DFT results

r2SCAN run on Ba4ZnAl3 (Pmm2) finished: zinc electric field gradient (Vzz) = -7.93 ×10²¹ V/m², quadrupole asymmetry parameter for zinc = 0.37, Zn NQCC (absolute value) = 23.4 MHz, highest nuclear quadrupole resonance frequency of zinc = 6.84 MHz